Calculated properties

r²SCAN gives the Sc-Zr-In compound ScZr2In [P4/mmm, No. 123] an imaginary part of the interband dielectric function at 0.5 eV of 65, an imaginary part of the interband dielectric function at 0.75 eV of 59, an imaginary part of the interband dielectric function at 1 eV of 42, an imaginary part of the interband dielectric function at 1.25 eV of 31, an imaginary part of the interband dielectric function at 1.5 eV of 34 and an imaginary part of the interband dielectric function at 2 eV of 19.
r2SCAN+rVV10 predicts that the (010) surface of CsBi2Br7 [P-1] (ending in Br over Br and Cs) has an isotropic surface stress f (tensile positive) of 0.1 N/m.
r²SCAN gives a neutral N interstitial in CrMoCN [P-3m1] (32-atom cell) a density of states within about 0.4 eV of the Fermi energy of 0.352 states/eV per atom.
HSE predicts that CaLaMgNbO6 [Cm, No. 8] has a calculated smallest direct gap of 5.22 eV and a bandgap calculated with spin–orbit coupling (SOC) of 5.16 eV.
r²SCAN predicts that the Y-Co-Sn compound Y5Co2Sn [I4/mcm, No. 140] has a maximum integrated spin magnetization within an atomic sphere of 1.44 Bohr magnetons and a relative energy of the lowest-lying non-altermagnetic spin structure (lowest altermagnet taken as zero) of -66 meV per magnetic atom.
HSE gives Ca3La3As2PS3 [Cm] an atomic volume of 27 A^3/atom.
HSE predicts that HfV2N3 (hafnium vanadium nitride) [P2_1/m, No. 11] has a formation energy of -1.3 eV/atom.
r2SCAN with HSE06 band edges predicts that a Sc vacancy in ScAlO3 perovskite [Pnma, No. 62] has a zero-phonon line for electron capture in charge state -2 of 4.35 eV, a lattice reorganization energy λ (e⁻ capture, initial q = -2) of 1.14 eV, an average phonon energy for electron capture in charge state -2 of 69 meV, a Huang–Rhys factor S (lower bound, electron capture, q = -2) of 16.5, a classical electron capture barrier for charge state -2 of 2.28 eV and a vertical emission energy for radiative electron capture by the -2 state of 3.22 eV.
rVV10 predicts that LiC2N3 [Cmcm, No. 63] has a VRH shear modulus G of 17.07 GPa, an isotropic Young's modulus in the Voigt–Reuss–Hill (VRH) scheme of 44.03 GPa and a Hill-averaged Poisson ratio of 0.290.
r²SCAN gives AcPd4Cd [F-43m] a bare intraband plasma frequency ħω_p of 3.73 eV, a lowest-energy plasmon of 10.28 eV, a solar absorptivity of the opaque material of 43 %, a T_vis of a 10 nm film of 20 % and an average imaginary part of the interband relative permittivity (800–2500 nm) of 29.
LDA predicts that CaBi2NbO6 (calcium bismuth niobium oxide) [R3, No. 146] (remark: doubtful: it includes the strain energy of another functional's geometry) has a formation energy of -2.3 eV/atom.
r²SCAN predicts that the Co-Ru-Sn compound CoRu5Sn6 [C2/m, No. 12] has a density of states within about 0.4 eV of the Fermi energy of 0.634 states/eV per atom, a spin polarization near EF of -33.36 %, a VRH shear modulus G of 59.58 GPa, an isotropic Young's modulus in the Voigt–Reuss–Hill (VRH) scheme of 157.2 GPa, a largest local spin magnetic moment μ_spin of 1.912 Bohr magnetons and a Hill-averaged Poisson ratio of 0.320.